{"compound": "Nb5Fe", "space_group": "C2/m", "method": "SevenNet-l3i5 (machine-learned potential)", "cell volume V (12 atoms) [Å³]": 207.1}